## orthorhombic Li2MgBr4 in #65, under uniaxial strain of +0.8% in the [010] direction
HSE06 hybrid DFT results
longest center-to-vertex distance in the Br coordination polyhedron: 2.785 Å
average lateral strain: -0.220 %